Calculated properties

CsHS2O6F2 in C2/c was studied in r²SCAN shifted to the HSE06 gap, where its energy at which direct absorption first reaches 1 per micrometre equals 8.93 eV, its calculated blueshift of the absorption onset from the bandgap equals 1.13 eV, its energy at which direct absorption first reaches 10 per micrometre equals 9.96 eV, its optical absorption coefficient for vertical transitions at a wavelength of 589 nm equals 0.00 per μm and its ideal solar cell efficiency for a 0.5 μm thick absorber with direct absorption only equals 0.0 %.

Within r²SCAN+rVV10 shifted to the HSE06 gap, Cs3Ca2SnCl9 in P-3m1, no. 164 is found to have an energy at which direct absorption first reaches 1 per micrometre of 4.88 eV, a calculated blueshift of the absorption onset from the bandgap of 0.21 eV, an energy at which direct absorption first reaches 10 per micrometre of 4.95 eV, an optical absorption coefficient for vertical transitions at a wavelength of 589 nm of 0.00 per μm and an ideal solar cell efficiency for a 0.5 μm thick absorber with direct absorption only of 0.0 %.

NaLi3CrSbO6 in C2, no. 5 was studied in r²SCAN+U shifted to the HSE06 gap, where its energy at which direct absorption first reaches 1 per micrometre equals 5.15 eV, its calculated blueshift of the absorption onset from the bandgap equals 0.40 eV, its energy at which direct absorption first reaches 10 per micrometre equals 6.36 eV, its optical absorption coefficient for vertical transitions at a wavelength of 589 nm equals 0.00 per μm and its ideal solar cell efficiency for a 0.5 μm thick absorber with direct absorption only equals 0.0 %.

Within r²SCAN+rVV10 shifted to the HSE06 gap, strontium monoselenide (SrSe) in P6_3/mmc, no. 194 is found to have an energy at which direct absorption first reaches 1 per micrometre of 3.78 eV, a calculated blueshift of the absorption onset from the bandgap of 0.49 eV, an energy at which direct absorption first reaches 10 per micrometre of 3.95 eV, an optical absorption coefficient for vertical transitions at a wavelength of 589 nm of 0.00 per μm and an ideal solar cell efficiency for a 0.5 μm thick absorber with direct absorption only of 0.3 %.

Sr2SiS4 in Pnma, no. 62 was studied in r²SCAN shifted to the HSE06 gap, where its energy at which direct absorption first reaches 1 per micrometre equals 4.21 eV, its calculated blueshift of the absorption onset from the bandgap equals 0.19 eV, its energy at which direct absorption first reaches 10 per micrometre equals 4.78 eV, its optical absorption coefficient for vertical transitions at a wavelength of 589 nm equals 0.00 per μm and its ideal solar cell efficiency for a 0.5 μm thick absorber with direct absorption only equals 0.0 %.

M-type erbium orthotantalate was studied in r²SCAN shifted to the HSE06 gap (remark: 4f levels left out), where its energy at which direct absorption first reaches 1 per micrometre equals 6.04 eV, its calculated blueshift of the absorption onset from the bandgap equals 0.28 eV, its energy at which direct absorption first reaches 10 per micrometre equals 6.26 eV, its optical absorption coefficient for vertical transitions at a wavelength of 589 nm equals 0.00 per μm and its ideal solar cell efficiency for a 0.5 μm thick absorber with direct absorption only equals 0.0 %.

Within r²SCAN+U+rVV10 shifted to the HSE06 gap, ordered Rb0.5Na0.5FeBr4 in C2/m, no. 12 is found to have an energy at which direct absorption first reaches 1 per micrometre of 3.05 eV, a calculated blueshift of the absorption onset from the bandgap of 0.07 eV, an energy at which direct absorption first reaches 10 per micrometre of 3.26 eV, an optical absorption coefficient for vertical transitions at a wavelength of 589 nm of 0.00 per μm and an ideal solar cell efficiency for a 0.5 μm thick absorber with direct absorption only of 3.9 %.

Cs2ReBr2Cl4 in I4/mmm, no. 139 was studied in r²SCAN+rVV10 shifted to the HSE06 gap, where its energy at which direct absorption first reaches 1 per micrometre equals 3.16 eV, its calculated blueshift of the absorption onset from the bandgap equals 0.10 eV, its energy at which direct absorption first reaches 10 per micrometre equals 3.21 eV, its optical absorption coefficient for vertical transitions at a wavelength of 589 nm equals 0.00 per μm and its ideal solar cell efficiency for a 0.5 μm thick absorber with direct absorption only equals 1.5 %.

C12H26Cl2N2O4Pd in P-1, no. 2 was studied in r²SCAN+rVV10 shifted to the HSE06 gap, where its energy at which direct absorption first reaches 1 per micrometre equals 4.65 eV, its calculated blueshift of the absorption onset from the bandgap equals 0.66 eV, its energy at which direct absorption first reaches 10 per micrometre equals 5.56 eV, its optical absorption coefficient for vertical transitions at a wavelength of 589 nm equals 0.00 per μm and its ideal solar cell efficiency for a 0.5 μm thick absorber with direct absorption only equals 0.0 %.

Within r²SCAN shifted to the HSE06 gap, Rb2Zn3F8 in C2/m is found to have an energy at which direct absorption first reaches 1 per micrometre of 7.57 eV, a calculated blueshift of the absorption onset from the bandgap of 1.02 eV, an energy at which direct absorption first reaches 10 per micrometre of 8.47 eV, an optical absorption coefficient for vertical transitions at a wavelength of 589 nm of 0.00 per μm and an ideal solar cell efficiency for a 0.5 μm thick absorber with direct absorption only of 0.0 %.

Sn(NH3)2F4 in P21/c was studied in r²SCAN+rVV10 shifted to the HSE06 gap, where its energy at which direct absorption first reaches 1 per micrometre equals 7.35 eV, its calculated blueshift of the absorption onset from the bandgap equals 0.23 eV, its energy at which direct absorption first reaches 10 per micrometre equals 8.02 eV, its optical absorption coefficient for vertical transitions at a wavelength of 589 nm equals 0.00 per μm and its ideal solar cell efficiency for a 0.5 μm thick absorber with direct absorption only equals 0.0 %.

Within r²SCAN+rVV10 shifted to the HSE06 gap, SbS8Cl3 in P-1, no. 2 is found to have an energy at which direct absorption first reaches 1 per micrometre of 3.66 eV, a calculated blueshift of the absorption onset from the bandgap of 0.15 eV, an energy at which direct absorption first reaches 10 per micrometre of 4.05 eV, an optical absorption coefficient for vertical transitions at a wavelength of 589 nm of 0.00 per μm and an ideal solar cell efficiency for a 0.5 μm thick absorber with direct absorption only of 0.7 %.

thallium trichloride (TlCl3) in C2/m, no. 12 was studied in r²SCAN+rVV10 shifted to the HSE06 gap, where its energy at which direct absorption first reaches 1 per micrometre equals 3.48 eV, its calculated blueshift of the absorption onset from the bandgap equals 0.17 eV, its energy at which direct absorption first reaches 10 per micrometre equals 3.87 eV, its optical absorption coefficient for vertical transitions at a wavelength of 589 nm equals 0.00 per μm and its ideal solar cell efficiency for a 0.5 μm thick absorber with direct absorption only equals 1.3 %.

Within r²SCAN shifted to the HSE06 gap+SOC, BaPaTaO6 in P-31c, no. 163 is found to have an energy at which direct absorption first reaches 1 per micrometre of 5.22 eV, a calculated blueshift of the absorption onset from the bandgap of 0.21 eV, an energy at which direct absorption first reaches 10 per micrometre of 5.89 eV, an optical absorption coefficient for vertical transitions at a wavelength of 589 nm of 0.00 per μm and an ideal solar cell efficiency for a 0.5 μm thick absorber with direct absorption only of 0.0 %.

Within r²SCAN shifted to the HSE06 gap, Li2MgN2H2 in Pbcn, no. 60 is found to have an energy at which direct absorption first reaches 1 per micrometre of 3.82 eV, a calculated blueshift of the absorption onset from the bandgap of 0.04 eV, an energy at which direct absorption first reaches 10 per micrometre of 4.81 eV, an optical absorption coefficient for vertical transitions at a wavelength of 589 nm of 0.00 per μm and an ideal solar cell efficiency for a 0.5 μm thick absorber with direct absorption only of 0.2 %.

barium rhenium hydride (BaReH9) in Cmcm, no. 63 was studied in r²SCAN shifted to the HSE06 gap, where its energy at which direct absorption first reaches 1 per micrometre equals 5.28 eV, its calculated blueshift of the absorption onset from the bandgap equals 0.18 eV, its energy at which direct absorption first reaches 10 per micrometre equals 5.86 eV, its optical absorption coefficient for vertical transitions at a wavelength of 589 nm equals 0.00 per μm and its ideal solar cell efficiency for a 0.5 μm thick absorber with direct absorption only equals 0.0 %.

Within r²SCAN+U shifted to the HSE06 gap, Zn2Mn(PO4)2 in P-1, no. 2 is found to have an energy at which direct absorption first reaches 1 per micrometre of 6.02 eV, a calculated blueshift of the absorption onset from the bandgap of 1.70 eV, an energy at which direct absorption first reaches 10 per micrometre of 7.04 eV, an optical absorption coefficient for vertical transitions at a wavelength of 589 nm of 0.00 per μm and an ideal solar cell efficiency for a 0.5 μm thick absorber with direct absorption only of 0.0 %.

Rb2MgNpS4 in P2/m was studied in r²SCAN+rVV10 shifted to the HSE06 gap, where its energy at which direct absorption first reaches 1 per micrometre equals 3.00 eV, its calculated blueshift of the absorption onset from the bandgap equals 0.26 eV, its energy at which direct absorption first reaches 10 per micrometre equals 3.65 eV, its optical absorption coefficient for vertical transitions at a wavelength of 589 nm equals 0.00 per μm and its ideal solar cell efficiency for a 0.5 μm thick absorber with direct absorption only equals 3.8 %.

Within r²SCAN+rVV10 shifted to the HSE06 gap, C14H12CuN6O2S2 in P-1, no. 2 is found to have an energy at which direct absorption first reaches 1 per micrometre of 3.61 eV, a calculated blueshift of the absorption onset from the bandgap of 0.72 eV, an optical absorption coefficient for vertical transitions at a wavelength of 589 nm of 0.00 per μm and an ideal solar cell efficiency for a 0.5 μm thick absorber with direct absorption only of 1.1 %.

Within r²SCAN shifted to the HSE06 gap, RbK2CuF6 in P2_1/c, no. 14 is found to have an energy at which direct absorption first reaches 1 per micrometre of 4.32 eV, a calculated blueshift of the absorption onset from the bandgap of 0.00 eV, an energy at which direct absorption first reaches 10 per micrometre of 5.20 eV, an optical absorption coefficient for vertical transitions at a wavelength of 589 nm of 0.00 per μm and an ideal solar cell efficiency for a 0.5 μm thick absorber with direct absorption only of 0.0 %.

Within r²SCAN+rVV10 shifted to the HSE06 gap, C14H24F4N4Ti in P-1, no. 2 is found to have an energy at which direct absorption first reaches 1 per micrometre of 3.52 eV, a calculated blueshift of the absorption onset from the bandgap of 0.01 eV, an energy at which direct absorption first reaches 10 per micrometre of 3.55 eV, an optical absorption coefficient for vertical transitions at a wavelength of 589 nm of 0.00 per μm and an ideal solar cell efficiency for a 0.5 μm thick absorber with direct absorption only of 1.2 %.

Within r²SCAN shifted to the HSE06 gap+SOC, Rb3K2NpO6 in C2/m is found to have an energy at which direct absorption first reaches 1 per micrometre of 3.43 eV, a calculated blueshift of the absorption onset from the bandgap of 0.44 eV, an energy at which direct absorption first reaches 10 per micrometre of 4.61 eV, an optical absorption coefficient for vertical transitions at a wavelength of 589 nm of 0.00 per μm and an ideal solar cell efficiency for a 0.5 μm thick absorber with direct absorption only of 2.2 %.

K2NaPO4 in I-4, no. 82 was studied in r²SCAN shifted to the HSE06 gap, where its energy at which direct absorption first reaches 1 per micrometre equals 7.18 eV, its calculated blueshift of the absorption onset from the bandgap equals 1.26 eV, its energy at which direct absorption first reaches 10 per micrometre equals 7.67 eV, its optical absorption coefficient for vertical transitions at a wavelength of 589 nm equals 0.00 per μm and its ideal solar cell efficiency for a 0.5 μm thick absorber with direct absorption only equals 0.0 %.

Within r²SCAN shifted to the HSE06 gap, CaNpZr2O8 in Cmmm, no. 65 is found to have an energy at which direct absorption first reaches 1 per micrometre of 4.08 eV, a calculated blueshift of the absorption onset from the bandgap of 0.49 eV, an energy at which direct absorption first reaches 10 per micrometre of 4.51 eV, an optical absorption coefficient for vertical transitions at a wavelength of 589 nm of 0.00 per μm and an ideal solar cell efficiency for a 0.5 μm thick absorber with direct absorption only of 0.2 %.